Calculations on NbAu2(11-20) (P6/mmm)/BaO2(001) (I4/mmm) with r2SCAN+rVV10 yield a shortest distance across the interface of 1.99 Å and an interfacial dipole energy of 0.41 eV. Calculations on a chemically disordered alloy of Cu2Cd0.7Zn0.3GeTe4 (space group I-42m, tetragonal) with r2SCAN+rVV10 yield a ΔH_mix of 0.8 meV per atom, an interaction parameter Ω of 0.030 eV per shared site, a crystal density of 6.05 g/cm^3 and a V/V_Vegard − 1 of 0.0 %. Calculations on FeCoNiIr (space group Pmmm, orthorhombic) with DFT (r2SCAN) yield a lightness in the CIE L*a*b* color space of 85, an a* coordinate in CIELAB color space of 0.00, a color parameter b* of 4 and a C* (CIELAB color) of 4. Calculations on holes in brannerite-type CdV2O6 with r2SCAN with spin–orbit coupling yield a thermoelectric power at 600 K and a carrier density of 1e+18 cm⁻³ of 722 uV/K, a thermoelectric power at 600 K and a carrier density of 1e+19 cm⁻³ of 524 uV/K, a thermoelectric power at 600 K and a carrier density of 1e+20 cm⁻³ of 329 uV/K and a thermoelectric power at 600 K and a carrier density of 1e+21 cm⁻³ of 153 uV/K. Calculations on Cs2PbV2O7 (space group R-3m, rhombohedral) with hybrid DFT (HSE06) yield a calculated Eg (direct) of 4.50 eV, a calculated band gap with SOC of 4.30 eV and a calculated SOC-corrected minimum direct gap of 4.34 eV. Calculations on Mg3Zr2Ru (space group P4/mmm, tetragonal) with PET-OMat-S (machine-learned potential) yield a volume per atom of 21 A^3/atom. Calculations on a Mg atom occupying a Ga lattice site in alpha-Ga4GeO8 (4i position, fractional coordinates 0.24, 0, 0.64) with DD-RSH-CAM (remark: further charges may be stable) yield a transition level ε(0/-1) measured from the VBM of 2.37 eV and a transition level ε(0/-1) measured down from the CBM of 3.58 eV. Calculations on Rb2U2NpS6 (space group C2/m) with r2SCAN+rVV10 yield a plasma frequency ωp of 0.34 eV, a root-mean-square Fermi velocity of 1.12 ×10⁵ m/s, an electrical resistivity times electron MFP of 588 ×10⁻¹⁶ Ω m², a ħω_p,min of 0.05 eV, a maximum plasma frequency of 0.51 eV and a resistivity–mean free path product along the best axis of 292 ×10⁻¹⁶ Ω m². With HSE06 with spin–orbit coupling, we obtain for holes in CaBi2Te4 (space group R-3m, rhombohedral) a thermoelectric power at 900 K and a carrier density of 1e+18 cm⁻³ of -63 uV/K, a thermoelectric power at 900 K and a carrier density of 1e+19 cm⁻³ of 39 uV/K, a thermoelectric power at 900 K and a carrier density of 1e+20 cm⁻³ of 161 uV/K and a thermoelectric power at 900 K and a carrier density of 1e+21 cm⁻³ of 69 uV/K. Calculations on Na2CrTi2Se6 (space group P-1, triclinic) with DFT (r2SCAN) yield a Vzz(Na) of -0.39 ×10²¹ V/m², an asymmetry parameter of the electric field gradient at Na of 0.44, a magnitude of e²qQ/h at the Na site of 0.979 MHz, a max. NQR freq. (Na) of 0.505 MHz, a Vzz(Cr) of 1.81 ×10²¹ V/m² and an asymmetry parameter of the electric field gradient at Cr of 0.65. Calculations on CaCuAl (space group Pnma, orthorhombic) with DFT (r2SCAN) yield a λ at the reflectance dip of 550 nm and a R_min at the reflectivity dip of 63 %. Calculations on n-type carriers in Rb2PtF6 (space group P-3m1, trigonal) with r2SCAN with spin–orbit coupling (remark: The electrons are so heavy that they may hop rather than move in bands, which the calculation assumes) yield a highest power factor normalised by the relaxation time at 300 K of 17 ×10¹⁰ W/(m K² s), a highest power factor normalised by the relaxation time at 600 K of 15 ×10¹⁰ W/(m K² s) and a highest power factor normalised by the relaxation time at 900 K of 13 ×10¹⁰ W/(m K² s).